Sc6Sn2P [P-62m, No. 189] | r2SCAN meta-GGA | E above hull: 32 meV atom⁻¹ | E_coh per atom: 4.60 eV atom⁻¹ | DOS(E_F): 0.85 per eV per atom | bare Sommerfeld coefficient: 17.91 mJ/(mol K²) | density: 4.55 g/cm3 | DFT+SOC formation energy: -0.814 eV atom⁻¹
FeNi7Rh2 [P-1, No. 2] | r2SCAN meta-GGA | E above hull: 16 meV atom⁻¹ | E_coh per atom: 4.85 eV atom⁻¹ | DOS(E_F): 0.88 per eV per atom | bare Sommerfeld coefficient: 20.8 mJ/(mol K²) | density: 9.75 g/cm3
Au3Sn2 [Fdd2, No. 43] | r2SCAN meta-GGA | E above hull: 60 meV atom⁻¹ | E_coh per atom: 3.40 eV atom⁻¹ | DOS(E_F): 0.25 per eV per atom | bare Sommerfeld coefficient: 3.00 mJ/(mol K²) | density: 13.01 g/cm3 | DFT+SOC formation energy: -0.039 eV atom⁻¹
Ca3Ni8In [R3m, No. 160] | r2SCAN meta-GGA | E above hull: 29 meV atom⁻¹ | E_coh per atom: 3.97 eV atom⁻¹ | DOS(E_F): 0.57 per eV per atom | bare Sommerfeld coefficient: 16.2 mJ/(mol K²) | density: 6.68 g/cm3
Ti5Zn [P-62m, No. 189] | r2SCAN meta-GGA | E above hull: 57 meV atom⁻¹ | E_coh per atom: 4.18 eV atom⁻¹ | DOS(E_F): 0.49 per eV per atom | bare Sommerfeld coefficient: 6.90 mJ/(mol K²) | density: 5.07 g/cm3
Hf3NbCo8 [R3m, No. 160] | r2SCAN meta-GGA | E above hull: 46 meV atom⁻¹ | E_coh per atom: 5.48 eV atom⁻¹ | DOS(E_F): 0.66 per eV per atom | bare Sommerfeld coefficient: 18.7 mJ/(mol K²) | density: 11.31 g/cm3 | DFT+SOC formation energy: -0.210 eV atom⁻¹
Co6CuP4 [P-6m2] | r2SCAN meta-GGA | E above hull: 19 meV atom⁻¹ | E_coh per atom: 4.58 eV atom⁻¹ | DOS(E_F): 0.22 per eV per atom | bare Sommerfeld coefficient: 5.7 mJ/(mol K²) | density: 7.51 g/cm3
ZrIrP [P-62m] | r2SCAN meta-GGA | E above hull: 72 meV atom⁻¹ | E_coh per atom: 6.59 eV atom⁻¹ | DOS(E_F): 0.78 per eV per atom | bare Sommerfeld coefficient: 5.52 mJ/(mol K²) | density: 11.25 g/cm3 | DFT+SOC formation energy: -1.176 eV atom⁻¹
Zr6NiAu2 [P-62m] | r2SCAN meta-GGA | E above hull: 61 meV atom⁻¹ | E_coh per atom: 5.43 eV atom⁻¹ | DOS(E_F): 1.33 per eV per atom | bare Sommerfeld coefficient: 28.17 mJ/(mol K²) | density: 9.10 g/cm3 | DFT+SOC formation energy: -0.383 eV atom⁻¹
Rh4Al [I4/m] | r2SCAN meta-GGA | E above hull: 58 meV atom⁻¹ | E_coh per atom: 5.48 eV atom⁻¹ | DOS(E_F): 1.08 per eV per atom | bare Sommerfeld coefficient: 12.70 mJ/(mol K²) | density: 10.64 g/cm3
Sr2PdPt4Al3 [P-4m2, No. 115] | r2SCAN meta-GGA | E above hull: 96 meV atom⁻¹ | E_coh per atom: 5.06 eV atom⁻¹ | DOS(E_F): 0.47 per eV per atom | bare Sommerfeld coefficient: 11.1 mJ/(mol K²) | density: 9.72 g/cm3 | DFT+SOC formation energy: -0.916 eV atom⁻¹
Ta6Cr5Al [Immm] | r2SCAN meta-GGA | E above hull: 119 meV atom⁻¹ | E_coh per atom: 5.69 eV atom⁻¹ | DOS(E_F): 0.78 per eV per atom | bare Sommerfeld coefficient: 22.0 mJ/(mol K²) | density: 12.69 g/cm3 | DFT+SOC formation energy: 0.026 eV atom⁻¹
La5RhSn2 [Pbam] | r2SCAN meta-GGA | E above hull: 0.0 meV atom⁻¹ | E_coh per atom: 4.76 eV atom⁻¹ | DOS(E_F): 0.87 per eV per atom | bare Sommerfeld coefficient: 16.40 mJ/(mol K²) | density: 6.68 g/cm3 | DFT+SOC formation energy: -0.814 eV atom⁻¹
PtCuSn2 [P-3m1, No. 164] | r2SCAN meta-GGA | E above hull: 7 meV atom⁻¹ | E_coh per atom: 4.35 eV atom⁻¹ | DOS(E_F): 0.34 per eV per atom | bare Sommerfeld coefficient: 3.16 mJ/(mol K²) | density: 10.56 g/cm3 | DFT+SOC formation energy: -0.305 eV atom⁻¹
SrMgAuSn2 [I-4m2, No. 119] | r2SCAN meta-GGA | E above hull: 48 meV atom⁻¹ | E_coh per atom: 3.25 eV atom⁻¹ | DOS(E_F): 0.22 per eV per atom | bare Sommerfeld coefficient: 2.60 mJ/(mol K²) | density: 6.97 g/cm3 | DFT+SOC formation energy: -0.564 eV atom⁻¹
TiPd12Al3 [P4/mmm, No. 123] | r2SCAN meta-GGA | E above hull: 29 meV atom⁻¹ | E_coh per atom: 4.67 eV atom⁻¹ | DOS(E_F): 0.64 per eV per atom | bare Sommerfeld coefficient: 24.2 mJ/(mol K²) | density: 10.01 g/cm3